r2SCAN+rVV10 gives HfTaSe4 (C2/m) a particle elongation (Gibbs–Wulff construction) of 1.19, a flatness of the equilibrium crystal habit of 2.86, a fractional area of the dominant set of symmetry-equivalent faces on the Wulff polyhedron of 56 %, a mean surface energy of the equilibrium morphology of 0.36 J m-2, a 5 nm particle formation energy of -1.113 eV atom⁻¹ and a particle sphericity from the Wulff construction of 0.74.